{"compound": "Y3PdAg2", "space_group": "P-3m1", "method": "PET-OMAD-S (machine-learned potential)", "unit cell volume [Å³]": 132.7, "number of formula units Z": 1, "volume per atom [Å³]": 22.12}
{"compound": "Mo3S4", "space_group": "P-1", "method": "r²SCAN", "unit cell volume (Z = 2) [Å³]": 227.6}
{"compound": "Cu2GeTe2Se", "space_group": "Imm2", "method": "r2SCAN+rVV10", "unit cell volume (Z = 2) [Å³]": 295.6}
{"compound": "digallium pentatelluride", "space_group": "Cmc21", "method": "HSE06+D3", "unit cell volume [Å³]": 913.5, "number of atoms in the cell": 28, "volume per atom [Å³]": 32.63}
{"compound": "CuPt-ordered InAlP2", "space_group": "R3m", "method": "PBEsol+D3(BJ)", "unit cell volume (hexagonal axes) [Å³]": 266.6, "number of formula units Z": 3}
{"compound": "TaAsI", "space_group": "P-6m2", "method": "PBE+D3(BJ)", "unit cell volume [Å³]": 273.3, "number of atoms in the cell": 12, "volume per atom [Å³]": 22.78}
{"compound": "YAgOS", "space_group": "P3m1", "method": "SevenNet-l3i5 (machine-learned potential)", "unit cell volume [Å³]": 90.59, "number of atoms in the cell": 4}
{"compound": "weberite-type Gd3NbO7", "space_group": "C2221", "method": "MACE-MPA-0 (machine-learned potential)", "unit cell volume (44 atoms) [Å³]": 624.6}